First-principles data

r²SCAN+rVV10 predicts that Si-Ba-B-O-N glass (cation ratio Si:Ba:B = 53:31:16, N/(N+O) = 0.38) (remark: a learned potential made the glass) has an average BEC of B of 1.75 e, an average BEC of Ba of 2.67 e, an average BEC of N of -2.18 e, an average BEC of O of -1.91 e and an average BEC of Si of 3.04 e.
r²SCAN+rVV10 gives Ba2NiPd (R3m) a principal component of the electric field gradient at the nickel site of 0.74 ×10²¹ V/m², a η_Q(Ni) of 0.00, an absolute value of eQV_zz/h at the nickel nucleus of 2.89 MHz, a highest zero-field quadrupole resonance frequency of the Ni nuclei of 1.45 MHz, a principal component of the electric field gradient at the palladium site of 6.33 ×10²¹ V/m² and a η_Q(Pd) of 0.00.